| formula | case | functional | structural energy difference, NiAs prototype minus this structure [meV per atom] |
|---|---|---|---|
| zinc-blende magnesium telluride | type: NiAs | r2SCAN+rVV10 | 23 |